| compound | symmetry | functional | remark | N2 dissociation TS energy (RPBE) [eV] |
|---|---|---|---|---|
| (130)-oriented Hf3FeN surface | Cmcm, no. 63 | RPBE | on (130), nearest to Fe and Hf, at a higher saddle than the lowest, with the bond at 1.16 Å | -0.896 |